First-principles data

CuInBr4 (I-4, No. 82) by DFT (r2SCAN) → volume of the unit cell (Z = 2) 379.9 Å³